r²SCAN+D3(BJ) gives RbTaOBr<sub>4</sub> in C2 a cell volume V (Z = 2) of 393.5 Å³.